Task: estimate the SCAN result for MgSn2S2Se (I4/mmm).
Answer: unit cell volume (12 atoms) 284.9 Å³

Task: estimate the rev-vdW-DF2 result for molybdic oxide-II (P2₁/m).
Answer: volume of the conventional unit cell 102.0 Å³, number of atoms in the cell 8 and volume per atom 12.75 Å³

Task: estimate the r2SCAN result for YThC2N (Cm).
Answer: conventional cell volume 153.5 Å³, number of formula units Z 2 and volume per atom 15.35 Å³

Q: What does r2SCAN give for CsEuTe₂ (P6₃/mmc)?
A: The cell volume V (8 atoms) is 340.9 Å³.

Task: estimate the r2SCAN result for K₃MnO₃Br (P6₃/m).
Answer: unit cell volume (16 atoms) 345.4 Å³

Q: What does r2SCAN give for Ni5BeGa2B2 (P4/mbm)?
A: The conventional cell volume (Z = 2) is 196.4 Å³ and the volume per atom is 9.820 Å³.

Q: What does r2SCAN give for SrPdSn₂ (Pnma)?
A: The unit-cell volume is 402.0 Å³, the number of formula units Z is 4 and the volume per atom is 25.12 Å³.

Task: estimate the PBEsol result for AgPd₃Al₃ (Imm2).
Answer: unit cell volume (14 atoms) 208.1 Å³

Q: What does r2SCAN give for KLi₂Ba₃Cu₂Po₂Te₆ (Cmm2)?
A: The unit-cell volume (Z = 2) is 987.5 Å³.

Q: What does r2SCAN+rVV10 give for LiPtH₂F₈ (P1̄)?
A: The cell volume V is 130.3 Å³ and the number of formula units Z is 1.

Task: estimate the HSE06 result for wurtzite boron monophosphide.
Answer: unit cell volume 46.32 Å³ and number of formula units Z 2

Q: What does PET-OMAD-S (machine-learned potential) give for Mg₄Zn₂S₃Te₃ (Cm)?
A: The volume of the unit cell (Z = 2) is 626.9 Å³.

Q: What does r2SCAN give for Y₃AsS₂ (R3̄m)?
A: The volume of the unit cell (hexagonal axes, Z = 3) is 411.3 Å³ and the volume per atom is 22.85 Å³.

Q: What does r2SCAN+D4 give for (H₃O)H₃SCl₂ (Pm)?
A: The volume of the conventional unit cell is 127.5 Å³ and the number of atoms in the cell is 10.

Q: What does PET-OMat-S (machine-learned potential) give for TaNbSiC₃ (P3m1)?
A: The unit-cell volume (6 atoms) is 78.51 Å³.

Q: What does r2SCAN+rVV10 give for PtC10N2H10Cl4 (C2/m)?
A: The volume of the unit cell (54 atoms) is 611.8 Å³.

Q: What does PBEsol give for MgLaNi2Ga2 (C2/m)?
A: The unit cell volume is 210.8 Å³ and the number of atoms in the cell is 12.

Q: What does r2SCAN+D3(BJ) give for Hf₄SSe₆Te (Cm)?
A: The volume of the conventional unit cell (24 atoms) is 619.1 Å³.

Task: estimate the PET-OMat-S (machine-learned potential) result for CoNiPI (P3m1).
Answer: volume of the conventional unit cell 80.82 Å³, number of atoms in the cell 4 and volume per atom 20.20 Å³

Task: estimate the LC-ωPBE result for Pb₄P₂IBr (P2/m).
Answer: cell volume 241.2 Å³ and number of formula units Z 1

Q: What does r2SCAN give for CaSn₂Sb (P4/mmm)?
A: The cell volume (Z = 1) is 108.2 Å³ and the volume per atom is 27.06 Å³.

Q: What does PBEsol give for CaMg₅Al₂ (C2/m)?
A: The volume of the conventional unit cell (16 atoms) is 364.1 Å³.

Q: What does r2SCAN+rVV10 give for Pt2ScInTe5 (P3m1)?
A: The volume of the conventional unit cell (18 atoms) is 473.9 Å³.

Q: What does r2SCAN+SOC give for Sr₃Ca₃Pt₃Ag₂Au (C2)?
A: The cell volume (Z = 2) is 629.9 Å³ and the volume per atom is 26.25 Å³.

Q: What does r2SCAN give for Ba2PdHg (Amm2)?
A: The cell volume is 278.9 Å³ and the number of atoms in the cell is 8.

Q: What does r2SCAN give for RaPtSi (P2₁3)?
A: The cell volume V is 310.6 Å³, the number of atoms in the cell is 12 and the volume per atom is 25.88 Å³.

Task: estimate the r2SCAN+rVV10 result for KPaTe₂Cl (P2₁/m).
Answer: cell volume V (Z = 2) 371.6 Å³

Q: What does r2SCAN give for ordered Ga₀.₂Al₀.₈ (R3̄m)?
A: The volume of the conventional unit cell (hexagonal axes, 15 atoms) is 242.1 Å³ and the volume per atom is 16.14 Å³.

Q: What does r2SCAN give for SrMg₂PtIn (I4mm)?
A: The volume of the conventional unit cell (Z = 2) is 247.4 Å³.

Task: estimate the HISS result for NbPt₃ (Pm3̄m).
Answer: unit cell volume (4 atoms) 61.55 Å³ and volume per atom 15.39 Å³

Q: What does r2SCAN give for NaAu4Zn4 (P4/mbm)?
A: The unit cell volume is 335.9 Å³ and the number of formula units Z is 2.

Q: What does PET-MAD-S 1.6 (machine-learned potential) give for Mg2CdZnS4 (Cm)?
A: The volume of the conventional unit cell is 359.4 Å³ and the number of atoms in the cell is 16.